Computed values

Cs₃TlNp₂Se₆ in C2/m
functional: hybrid DFT (HSE06)
calculated direct gap Eg^dir: 1.48 eV